DFT results

Formula & Symmetry & Case & Functional & Result \\
\hline
hexagonal CsSnBi & P-6m2 & - & r²SCAN+rVV10 & volume per atom 42.3 A^3/atom \\
orthorhombic TiGeSi (010) surface & Fdd2 & 6.5 Å film & vdW-DF-cx & E_vac − E_F 4.10 eV \\